{"formula": "Tl4Pa3NpO12", "sg": "Im-3m", "xc": "DFT (r2SCAN)", "cell volume per atom [Å^3/atom]": 17}
{"formula": "CeSe2Br2", "sg": "C2/m", "case": "at T = 300 K", "xc": "r2SCAN+rVV10", "lattice thermal conductivity κL in the a direction [W/(m·K)]": 0.80, "phonon thermal conductivity along b [W/(m·K)]": 1.1, "lattice thermal conductivity along the c axis [W/(m·K)]": 0.53}
{"formula": "CuMnCr2O6", "sg": "P1", "xc": "r2SCAN+U", "cell volume per atom [Å^3/atom]": 10}
{"formula": "ScSe2", "sg": "C2/m", "case": "interstitial H, in the growth that favours it most", "xc": "r2SCAN with HSE06 band edges", "defect formation energy with EF halfway between the VBM and CBM [eV]": 1.35}
{"formula": "Ba2Fe2O5", "sg": "C2/c", "xc": "r2SCAN+U", "net magnetization [μB per atom]": 0.0}
{"formula": "CaIr2Si2", "sg": "I4/mmm", "xc": "DFT (r2SCAN)", "net magnetization [μB per atom]": 0.0}
{"formula": "MgCd2HgSe4", "sg": "I-42m", "xc": "DFT (PBEsol)", "minimum optical phonon frequency ω_min at the Γ point (imaginary modes negative) [cm-1]": 33.43}
{"formula": "KCaAs", "sg": "P4/nmm", "xc": "DFT (r2SCAN)", "minimum optical phonon frequency ω_min at the Γ point (imaginary modes negative) [cm-1]": 49.56}
{"formula": "cinnabar-type HgTe", "case": "F_Te", "xc": "r2SCAN+rVV10 with HSE06 band edges", "(+1/-1) thermodynamic transition level above the valence band edge [eV]": 0.41, "(+1/-1) thermodynamic transition level below the conduction band edge [eV]": 0.54}
{"formula": "Y5Al4", "sg": "P2_1/c", "xc": "DFT (r2SCAN)", "mean Y Bader volume [Å³]": 19.1, "mean Al Bader volume [Å³]": 35.9}
{"formula": "Ti3GeO8", "sg": "C222", "xc": "DFT (r2SCAN)", "electron polaron coupling constant α": 2.01, "e⁻ polaron binding energy [meV]": 190, "electron polaron mass [m₀]": 1.7, "mean LO phonon frequency ωLO [meV]": 93}
{"formula": "Au2Al3Si5", "sg": "P2/c", "xc": "DFT (r2SCAN)", "E_f [eV atom⁻¹]": -0.2}
{"formula": "TlSbP2S6", "sg": "P2_1", "case": "As_S, Wyckoff position 2a at (0.17, 0.41, 0.52), chemical potentials most favourable to the defect", "xc": "r2SCAN+rVV10 with HSE06 band edges", "defect formation energy with EF halfway between the VBM and CBM [eV]": 0.33}
{"formula": "Pt_Ti substitutional defect at the interface between TiSi(101) and Si(001)", "case": "1.69×10¹⁴/cm²", "xc": "DFT (r2SCAN)", "remark": "another sort of site lies lower; a lone dopant may differ; an idealized interface; this method failed its lab check", "electron SBH [eV]": 0.44, "Schottky barrier height for holes [eV]": 0.34}
{"formula": "Rb3La2NpTe6", "sg": "C2/m", "xc": "r2SCAN+rVV10", "mean Rb Bader volume [Å³]": 30.1, "mean La Bader volume [Å³]": 23.9, "mean Np Bader volume [Å³]": 24.4, "mean Te Bader volume [Å³]": 52.7}
{"formula": "BaSrAlTaO6", "sg": "F-43m", "xc": "hybrid DFT (HSE06)", "bulk modulus calculated with the HSE06 hybrid functional [GPa]": 182, "elastic shear modulus μ at the HSE06 level [GPa]": 111, "Young's modulus calculated with HSE06 [GPa]": 277}
{"formula": "PbRu2ZrO6", "sg": "R3", "xc": "DFT (r2SCAN)", "lattice constant a [Å]": 5.488, "cell parameter along the c axis [Å]": 14.06}
{"formula": "WMoMn2P4", "sg": "P-6m2", "xc": "DFT (r2SCAN)", "interband ε2 at 3 eV": 15, "interband ε2 at 5 eV": 12}
{"formula": "HfPd2Si2", "sg": "I4/mmm", "xc": "DFT (r2SCAN)", "electronic density of states at the Fermi level N(EF) [per eV per atom]": 0.42}
{"formula": "CuZr2S4", "sg": "Fd-3m", "xc": "DFT (r2SCAN)", "remark": "without LO-TO splitting", "top zone-centre optical mode [cm-1]": 376}
{"formula": "Zr2N2Se", "sg": "P-3m1", "xc": "DFT (r2SCAN)", "bandgap pressure coefficient αP [meV/GPa]": 0.1, "calculated dE_g/d ln V [eV]": -0.02, "calculated direct band gap deformation potential ∂Eg,dir/∂ln V [eV]": -0.97, "modulus of hydrostatic compression [GPa]": 158}
{"formula": "Cs4TlCl5(110)", "sg": "I4", "case": "15.1 Å thick layer", "xc": "MACE-MPA-0 (machine-learned potential)", "surface energy γ [J/m^2]": 0.2}
{"formula": "RhBi2 on O-terminated diamond(001)", "xc": "DFT (r2SCAN)", "interfacial energy γ [J/m^2]": -1.09}
{"formula": "UPt(11-20)", "sg": "R-3m", "case": "4.3 Å thick layer", "xc": "DFT (LDA)", "electron work function [eV]": 4.3}
{"formula": "Mg2Pt2AlGa", "sg": "P-3m1", "case": "SL with (m, n) = (2, 2)", "xc": "revTPSS", "mean density of states in a window of roughly ±0.4 eV centred on EF [states/eV per atom]": 0.310}
{"formula": "Cs2LiInCl6", "sg": "R-3m", "xc": "r2SCAN+rVV10", "mean Cs Bader volume [Å³]": 36.0, "mean Li Bader volume [Å³]": 3.7, "mean In Bader volume [Å³]": 13.3, "mean Cl Bader volume [Å³]": 30.7}
{"formula": "BaSrInSbO6", "sg": "F-43m", "xc": "DFT (r2SCAN)", "formation energy relative to the convex hull [meV per atom]": 24, "E_coh [eV atom⁻¹]": 4.97, "ρ [g/cm³]": 6.67, "E_form (SOC) [eV atom⁻¹]": -2.387}
{"formula": "TiNb2Mo4Al", "sg": "R-3m", "case": "(10-10) surface, 6.5 Å film", "xc": "r2SCAN+SOC", "mean density of states in a window of roughly ±0.2 eV centred on EF [states/eV per atom]": 1.096}
{"formula": "IrCo8(001)", "sg": "I4/mmm", "case": "5.3 Å thick layer", "xc": "DFT (r2SCAN)", "mean density of states in a window of roughly ±0.2 eV centred on EF [states/eV per atom]": 0.659, "spin polarization around the Fermi energy [%]": -64.63, "largest single-site spin moment (m_max) [Bohr magnetons]": 2.089}
{"formula": "TiW", "sg": "Fd-3m", "xc": "OFR2", "mean density of states in a window of roughly ±0.2 eV centred on EF [states/eV per atom]": 1.495, "average Fermi velocity [10⁵ m/s]": 4.028}
{"formula": "Ti8C3As2N3", "sg": "P-3m1", "xc": "DFT (r2SCAN)", "K0 [GPa]": 224}
{"formula": "Ba3AsP2", "sg": "P-62m", "xc": "Boltzmann equation in r2SCAN+rVV10", "ratio of coherence conductivity κc to total lattice thermal conductivity κL at 300 K (BTE with the r2SCAN functional) [%]": 6.93, "κL,max/κL,min at 300 K (r2SCAN, BTE)": 1.05, "κ_lat along the lowest-conductivity axis (T = 300 K, BTE, r²SCAN) [W/(m·K)]": 1.82, "r2SCAN BTE mode-averaged phonon linewidth normalized by frequency at 300 K [%]": 2.71, "average lattice thermal conductivity at 300 K from the Boltzmann transport equation with r2SCAN [W/(m·K)]": 1.88}